First-principles data

When Bi substituting for Sb in CuSbS [Pnma] (1 in 8) is calculated with r²SCAN, the theoretical E_gap (HOMO-LUMO) is 0.018 eV.

When Sm on Pb's site in Pb2ZrTiO6 [P4mm] (in the growth that favours it most) is calculated with r2SCAN with HSE06 band edges (remark: further charges may be stable), the defect formation energy at mid-gap is 0.05 eV.